Simulation summary

EuAl2Si2 (P-3m1)
functional: r2SCAN
Eu-site Vzz: 0.44 ×10²¹ V/m²
(Vxx − Vyy)/Vzz at the Eu site: 0.00
modulus of the europium nuclear quadrupole coupling e²Qq/h: 9.65 MHz
frequency of the uppermost Eu NQR line: 2.90 MHz
Al-site Vzz: 0.02 ×10²¹ V/m²
Si-site Vzz: -0.34 ×10²¹ V/m²

RhPdZnSn (I-4m2)
functional: r2SCAN
Zn-site Vzz: -1.97 ×10²¹ V/m²
(Vxx − Vyy)/Vzz at the Zn site: 0.00
modulus of the zinc nuclear quadrupole coupling e²Qq/h: 5.82 MHz
frequency of the uppermost Zn NQR line: 1.75 MHz
Sn-site Vzz: -6.44 ×10²¹ V/m²
(Vxx − Vyy)/Vzz at the Sn site: 0.00

Nb2VIn (P4/mmm)
functional: r2SCAN
Nb-site Vzz: -0.66 ×10²¹ V/m²
(Vxx − Vyy)/Vzz at the Nb site: 0.00
modulus of the niobium nuclear quadrupole coupling e²Qq/h: 5.11 MHz
frequency of the uppermost Nb NQR line: 0.852 MHz
V-site Vzz: 4.63 ×10²¹ V/m²
(Vxx − Vyy)/Vzz at the V site: 0.00

AuScS2 (R3m)
functional: r2SCAN
Sc-site Vzz: -0.107 ×10²¹ V/m²
(Vxx − Vyy)/Vzz at the Sc site: 0.00
modulus of the scandium nuclear quadrupole coupling e²Qq/h: 0.568 MHz
frequency of the uppermost Sc NQR line: 0.122 MHz

Ni5GaS (P4/mmm)
functional: r2SCAN
Ga-site Vzz: -1.32 ×10²¹ V/m²
(Vxx − Vyy)/Vzz at the Ga site: 0.00
modulus of the gallium nuclear quadrupole coupling e²Qq/h: 5.47 MHz
frequency of the uppermost Ga NQR line: 2.74 MHz
S-site Vzz: 2.29 ×10²¹ V/m²
(Vxx − Vyy)/Vzz at the S site: 0.00

La7Sb (Fm-3m)
functional: r2SCAN
Sb-site Vzz: 0.00 ×10²¹ V/m²

Sr2AuGa (P21/m)
functional: r2SCAN
Ga-site Vzz: 3.49 ×10²¹ V/m²
(Vxx − Vyy)/Vzz at the Ga site: 0.18
modulus of the gallium nuclear quadrupole coupling e²Qq/h: 14.4 MHz
frequency of the uppermost Ga NQR line: 7.26 MHz

AgCdAsTe3 (Cc)
functional: r²SCAN+rVV10
Ag-site Vzz: 8.58 ×10²¹ V/m²
(Vxx − Vyy)/Vzz at the Ag site: 0.51
Cd-site Vzz: -8.51 ×10²¹ V/m²
(Vxx − Vyy)/Vzz at the Cd site: 0.86
As-site Vzz: -8.86 ×10²¹ V/m²
(Vxx − Vyy)/Vzz at the As site: 0.34

BiZnF5 (C2/c)
functional: r2SCAN
Bi-site Vzz: -17.4 ×10²¹ V/m²
(Vxx − Vyy)/Vzz at the Bi site: 0.36
modulus of the bismuth nuclear quadrupole coupling e²Qq/h: 177 MHz
frequency of the uppermost Bi NQR line: 29.2 MHz
Zn-site Vzz: 4.84 ×10²¹ V/m²
(Vxx − Vyy)/Vzz at the Zn site: 0.88

Mg2PbBi2 (P-3m1)
functional: r²SCAN+rVV10
Mg-site Vzz: 0.061 ×10²¹ V/m²
(Vxx − Vyy)/Vzz at the Mg site: 0.00
modulus of the magnesium nuclear quadrupole coupling e²Qq/h: 0.293 MHz
frequency of the uppermost Mg NQR line: 0.088 MHz
Pb-site Vzz: 2.58 ×10²¹ V/m²
(Vxx − Vyy)/Vzz at the Pb site: 0.00

Y2RuZn3 (R-3m)
functional: r2SCAN
Zn-site Vzz: -5.21 ×10²¹ V/m²
(Vxx − Vyy)/Vzz at the Zn site: 0.18
modulus of the zinc nuclear quadrupole coupling e²Qq/h: 15.4 MHz
frequency of the uppermost Zn NQR line: 4.58 MHz

Zr2VPd (P4/mmm)
functional: r2SCAN
Zr-site Vzz: 0.79 ×10²¹ V/m²
(Vxx − Vyy)/Vzz at the Zr site: 0.00
modulus of the zirconium nuclear quadrupole coupling e²Qq/h: 3.38 MHz
frequency of the uppermost Zr NQR line: 1.01 MHz
V-site Vzz: 3.67 ×10²¹ V/m²
(Vxx − Vyy)/Vzz at the V site: 0.00

Sr4BiNTe (Cmcm)
functional: r²SCAN+rVV10
Bi-site Vzz: -15.9 ×10²¹ V/m²
(Vxx − Vyy)/Vzz at the Bi site: 0.14
modulus of the bismuth nuclear quadrupole coupling e²Qq/h: 162 MHz
frequency of the uppermost Bi NQR line: 27.0 MHz
N-site Vzz: 2.00 ×10²¹ V/m²
(Vxx − Vyy)/Vzz at the N site: 0.04

CdReO4F (C2/m)
functional: r2SCAN
Cd-site Vzz: -6.08 ×10²¹ V/m²
(Vxx − Vyy)/Vzz at the Cd site: 0.44
Re-site Vzz: 8.99 ×10²¹ V/m²
(Vxx − Vyy)/Vzz at the Re site: 0.02
modulus of the rhenium nuclear quadrupole coupling e²Qq/h: 422 MHz
frequency of the uppermost Re NQR line: 127 MHz

Tl3La2BiTe6 (C2/m)
functional: r²SCAN+rVV10
La-site Vzz: 1.63 ×10²¹ V/m²
(Vxx − Vyy)/Vzz at the La site: 0.25
modulus of the lanthanum nuclear quadrupole coupling e²Qq/h: 8.12 MHz
frequency of the uppermost La NQR line: 1.73 MHz
Bi-site Vzz: -10.6 ×10²¹ V/m²
(Vxx − Vyy)/Vzz at the Bi site: 0.24

Rb2NaTlF6 (Fm-3m)
functional: r2SCAN
Rb-site Vzz: 0.00 ×10²¹ V/m²
Na-site Vzz: 0.00 ×10²¹ V/m²
Tl-site Vzz: 0.00 ×10²¹ V/m²
F-site Vzz: 8.87 ×10²¹ V/m²
(Vxx − Vyy)/Vzz at the F site: 0.00

Ti2Ta2NbB6 (Cmmm)
functional: r2SCAN
Ti-site Vzz: -1.11 ×10²¹ V/m²
(Vxx − Vyy)/Vzz at the Ti site: 0.72
modulus of the titanium nuclear quadrupole coupling e²Qq/h: 6.64 MHz
frequency of the uppermost Ti NQR line: 1.34 MHz
Ta-site Vzz: 8.58 ×10²¹ V/m²
(Vxx − Vyy)/Vzz at the Ta site: 0.44

Fe2Cu2Al3 (Cmmm)
functional: r2SCAN
Fe-site Vzz: 1.78 ×10²¹ V/m²
(Vxx − Vyy)/Vzz at the Fe site: 0.13
Cu-site Vzz: 2.28 ×10²¹ V/m²
(Vxx − Vyy)/Vzz at the Cu site: 0.49
modulus of the copper nuclear quadrupole coupling e²Qq/h: 12.1 MHz
frequency of the uppermost Cu NQR line: 6.31 MHz

Sc2MnFe5B2 (P4/mbm)
functional: r2SCAN
Sc-site Vzz: -1.29 ×10²¹ V/m²
(Vxx − Vyy)/Vzz at the Sc site: 0.31
modulus of the scandium nuclear quadrupole coupling e²Qq/h: 6.87 MHz
frequency of the uppermost Sc NQR line: 1.46 MHz
Mn-site Vzz: -2.10 ×10²¹ V/m²
(Vxx − Vyy)/Vzz at the Mn site: 0.00

Ca4AsTe2Br (P2/m)
functional: r²SCAN+rVV10
As-site Vzz: 2.96 ×10²¹ V/m²
(Vxx − Vyy)/Vzz at the As site: 0.71
modulus of the arsenic nuclear quadrupole coupling e²Qq/h: 22.2 MHz
frequency of the uppermost As NQR line: 12.0 MHz
Br-site Vzz: -4.03 ×10²¹ V/m²
(Vxx − Vyy)/Vzz at the Br site: 0.60

ThZn3Ga (I4mm)
functional: r2SCAN
Th-site Vzz: 16.3 ×10²¹ V/m²
(Vxx − Vyy)/Vzz at the Th site: 0.00
modulus of the thorium nuclear quadrupole coupling e²Qq/h: 1229 MHz
frequency of the uppermost Th NQR line: 369 MHz
Ga-site Vzz: 2.21 ×10²¹ V/m²
(Vxx − Vyy)/Vzz at the Ga site: 0.00

ScPd6In (P4/mmm)
functional: r2SCAN
Sc-site Vzz: -0.11 ×10²¹ V/m²
(Vxx − Vyy)/Vzz at the Sc site: 0.00
modulus of the scandium nuclear quadrupole coupling e²Qq/h: 0.596 MHz
frequency of the uppermost Sc NQR line: 0.128 MHz
In-site Vzz: -0.01 ×10²¹ V/m²

La2Pt6SnB (R-3m)
functional: r2SCAN
B-site Vzz: -0.04 ×10²¹ V/m²
(Vxx − Vyy)/Vzz at the B site: 0.00
modulus of the boron nuclear quadrupole coupling e²Qq/h: 0.044 MHz
frequency of the uppermost B NQR line: 0.022 MHz

Ti2V3B6 (Cmmm)
functional: r2SCAN
Ti-site Vzz: -0.83 ×10²¹ V/m²
(Vxx − Vyy)/Vzz at the Ti site: 0.42
modulus of the titanium nuclear quadrupole coupling e²Qq/h: 4.96 MHz
frequency of the uppermost Ti NQR line: 1.04 MHz

LaSb (P4/mmm)
functional: r²SCAN+rVV10
La-site Vzz: 8.82 ×10²¹ V/m²
(Vxx − Vyy)/Vzz at the La site: 0.00
modulus of the lanthanum nuclear quadrupole coupling e²Qq/h: 43.9 MHz
frequency of the uppermost La NQR line: 9.42 MHz
Sb-site Vzz: 26.9 ×10²¹ V/m²
(Vxx − Vyy)/Vzz at the Sb site: 0.00

SrAgBi (P63/mmc)
functional: r²SCAN+rVV10
Bi-site Vzz: -31.9 ×10²¹ V/m²
(Vxx − Vyy)/Vzz at the Bi site: 0.00
modulus of the bismuth nuclear quadrupole coupling e²Qq/h: 326 MHz
frequency of the uppermost Bi NQR line: 54.3 MHz

C12H16Cl4N2O6Pt (P-1)
functional: r²SCAN+rVV10
N-site Vzz: 1.68 ×10²¹ V/m²
(Vxx − Vyy)/Vzz at the N site: 0.09
modulus of the nitrogen nuclear quadrupole coupling e²Qq/h: 0.831 MHz
frequency of the uppermost N NQR line: 0.641 MHz

SrNi (R-3m)
functional: r²SCAN+rVV10
Sr-site Vzz: -3.69 ×10²¹ V/m²
(Vxx − Vyy)/Vzz at the Sr site: 0.00
modulus of the strontium nuclear quadrupole coupling e²Qq/h: 27.2 MHz
frequency of the uppermost Sr NQR line: 4.53 MHz
Ni-site Vzz: -2.57 ×10²¹ V/m²
(Vxx − Vyy)/Vzz at the Ni site: 0.00

Pd6GaAl2 (P42/mnm)
functional: r2SCAN
Ga-site Vzz: 2.86 ×10²¹ V/m²
(Vxx − Vyy)/Vzz at the Ga site: 0.01
modulus of the gallium nuclear quadrupole coupling e²Qq/h: 11.8 MHz
frequency of the uppermost Ga NQR line: 5.91 MHz
Al-site Vzz: -0.85 ×10²¹ V/m²
(Vxx − Vyy)/Vzz at the Al site: 0.47

Ag6SnF12 (R-3)
functional: r2SCAN
Ag-site Vzz: 2.73 ×10²¹ V/m²
(Vxx − Vyy)/Vzz at the Ag site: 0.27
Sn-site Vzz: 1.88 ×10²¹ V/m²
(Vxx − Vyy)/Vzz at the Sn site: 0.00

SrMg2Ga6 (Immm)
functional: r2SCAN
Sr-site Vzz: 4.20 ×10²¹ V/m²
(Vxx − Vyy)/Vzz at the Sr site: 0.41
modulus of the strontium nuclear quadrupole coupling e²Qq/h: 31.0 MHz
frequency of the uppermost Sr NQR line: 5.09 MHz
Mg-site Vzz: -0.85 ×10²¹ V/m²
(Vxx − Vyy)/Vzz at the Mg site: 0.23

LaRuGa3 (Pm-3m)
functional: r2SCAN
La-site Vzz: 13.1 ×10²¹ V/m²
(Vxx − Vyy)/Vzz at the La site: 0.00
modulus of the lanthanum nuclear quadrupole coupling e²Qq/h: 65.3 MHz
frequency of the uppermost La NQR line: 14.0 MHz
Ru-site Vzz: 2.38 ×10²¹ V/m²
(Vxx − Vyy)/Vzz at the Ru site: 0.00